First-principles data

Nb-Mo-Ir compound Nb3MoIr4 (No. 47); r2SCAN meta-GGA; states at the Fermi level per eV per atom of its element (Nb 4d): 0.86; states at the Fermi level per eV per atom of its element (Mo 4d): 0.76; states at the Fermi level per eV per atom of its element (Ir 5d): 0.42
Y2O2(O2) (C2/m), interstitial H; r2SCAN with HSE06 band edges (remark: further charges may be stable); transition level above valence band (+1/-1): 2.21 eV; transition level below conduction band (+1/-1): 3.53 eV
hexagonal La2O3 (P-3m1), Al on La's site next to Zr on La's site; HSE06 hybrid DFT; net spin moment (charge +1): 0 μB; net spin moment (charge -1): 0 μB
monoclinic HfO2, magnesium substituting for hafnium neighboring fluorine substituting for oxygen (Mg_Hf–F_O); HSE06 hybrid DFT; binding energy (positive if they attract) (F_O(+1) + Mg_Hf(-2) → F_O–Mg_Hf(-1)): 1.04 eV
CdCN2 (No. 166), nitrogen on the cadmium site (N_Cd), equilibrated with the crystal's decomposition phases; r2SCAN with HSE06 band edges; formation energy with Fermi level at valence band top (charge +1): 4.94 eV; formation energy with Fermi level at valence band top (charge -1): 5.19 eV
potassium thallium titanium bromide K2TlTiBr6 (No. 2); HSE06 hybrid DFT; calculated band gap: 2.51 eV
Ca-Ni-Ga compound CaNiGa2 (No. 63), (0 0 1) surface plane, outermost layer Ga, subsurface CaNi; r2SCAN meta-GGA; surface energy: 1.25 J/m²
Hg4Se2STe (Amm2); DFT (PBEsol); calculated band gap: 0.00 eV
cobalt palladium silicide CoPdSi4 (No. 166); r2SCAN meta-GGA; elastic constant (C11): 245 GPa; elastic constant (C12): 112 GPa; elastic constant (C13): 138 GPa; elastic constant (C33): 217 GPa; elastic constant (C44): 55.6 GPa; elastic constant (C14): -30.1 GPa
In4SbSe3 (I4/mmm); r2SCAN+rVV10; bulk modulus: 61 GPa
Ca-Mg-Pt compound Ca2MgPt2 (No. 71), (1 0 1) surface plane, outermost layer half a plane of Mg, subsurface Ca; r2SCAN meta-GGA; surface energy: 1.04 J/m²
RbK2GdNb2O8 (No. 164); r2SCAN meta-GGA; formation energy: -2.82 eV per atom